| Compound | Space group | Theory | r²SCAN energy gap with spin-orbit interaction [eV] |
|---|---|---|---|
| orthorhombic NaZn2(SeO3)2(OH) | Pnma | r²SCAN + SOC | 4.56 |